| formula | space group | functional | result |
|---|---|---|---|
| SrB₄O₇ | Pmn2₁, orthorhombic | DFT (PBE) | unit cell volume (24 atoms) 207.1 Å³ |
| Ti₃W | Immm, orthorhombic | DFT (r2SCAN) | unit cell volume 133.8 Å³; number of formula units Z 2 |